Calculated properties

r2SCAN with HSE06 band edges gives NbB2 on α-Ga2O3(0001) (remark: this method failed its lab check) an electron barrier of 0.42 eV and a hole barrier of 4.20 eV. r2SCAN+rVV10 with HSE06 band edges predicts that TmAu(110) on a hexagonal CdS(11-20) substrate (remark: this method failed a lab check: a barrier's change between two metals on one substrate; 4f levels left out) has an electron barrier of -0.201 eV and a hole barrier of 2.39 eV. r2SCAN+rVV10 with HSE06 band edges predicts that CoSi$_2$(110) on a Zn$_2$V$_2$O$_7$(021) substrate (remark: this method failed a lab check: a barrier's change between two metals on one substrate) has an electron barrier of 0.43 eV and a hole barrier of 3.02 eV. r2SCAN+rVV10 with HSE06 band edges predicts that P213 CoSi(110) on Ia-3 Gd2O3(110) (remark: this method failed a lab check: a barrier's change between two metals on one substrate; 4f levels left out) has an electron barrier of 1.67 eV and a hole barrier of 3.73 eV. r2SCAN+rVV10 with HSE06 band edges gives monoclinic MoO$_2$(010) on a CdTe(100) substrate (remark: this method failed a lab check: a barrier's change between two metals on one substrate) an electron barrier of 0.33 eV and a hole barrier of 0.96 eV. r2SCAN with HSE06 band edges gives AlGaN$_2$(000-1) contacted by NbIr$_3$ (remark: this method failed its lab check) an electron barrier of 1.45 eV and a hole barrier of 2.73 eV. r2SCAN+rVV10 with HSE06 band edges predicts that RuAl(111) on a CaZn$_2$P$_2$(0001) substrate (remark: this method failed a lab check: a barrier's change between two metals on one substrate) has an electron barrier of 0.63 eV and a hole barrier of 0.86 eV. r2SCAN+rVV10 with HSE06 band edges gives Nb$_2$Se$_3$(10-1) on an Ag$_2$SiS$_3$(001) substrate (remark: this method failed a lab check: a barrier's change between two metals on one substrate) an electron barrier of 1.48 eV and a hole barrier of 1.03 eV. r2SCAN+rVV10 with HSE06 band edges predicts that R-3c Zr3O(0001) on Pca21 Bi2MoO6(120) (remark: this method failed a lab check: a barrier's change between two metals on one substrate) has an electron barrier of 0.26 eV and a hole barrier of 2.79 eV. r2SCAN with HSE06 band edges gives InP(110) contacted by Pb (remark: this method failed a lab check: a barrier's change between two contacts on one III–V crystal; this method failed a lab check: a barrier's change between two nitrides or other such compounds on Si or Ge) an electron barrier of 0.54 eV and a hole barrier of 0.80 eV. As measured, the interface of Si with ZrO2 has a conduction band offset of 2 eV (ZrO2's edge is the higher, film, internal photoemission) and a valence band offset of 3.1 eV (Si's edge is the higher, photoemission). r2SCAN with hybrid band edges, after melting in r2SCAN predicts that amorphous ZrO2 on Si (remark: this method failed its lab check) has an electron barrier of 1.119 eV and a hole barrier of 3.212 eV. r2SCAN with HSE06 band edges gives Ge(110) contacted by NiZn (remark: this method failed its lab check) an electron barrier of 0.41 eV and a hole barrier of 0.24 eV. r2SCAN+rVV10 with HSE06 band edges gives ScS(100) on a BaSiO$_3$(001) substrate (remark: this method failed a lab check: a barrier's change between two metals on one substrate) an electron barrier of 1.12 eV and a hole barrier of 5.34 eV. r2SCAN+rVV10 with HSE06 band edges predicts that Fm-3m Pd(100) on P4/nmm BaZrN2(001) (remark: this method failed a lab check: a barrier's change between two metals on one substrate) has an electron barrier of 0.844 eV and a hole barrier of 1.14 eV. r2SCAN with hybrid band edges gives a Ca$_{0.5}$P$_{0.5}$O$_{1.5}$N$_{0.17}$ gate dielectric on Ge (remark: a learned potential made the glass; this method failed its lab check) an electron barrier of 4.01 eV and a hole barrier of 3.037 eV. r2SCAN+rVV10 with HSE06 band edges gives WP$_2$(021) on a MgH$_2$(110) substrate, coincidence cell 3 (remark: this method failed a lab check: a barrier's change between two metals on one substrate) an electron barrier of 1.07 eV and a hole barrier of 3.81 eV.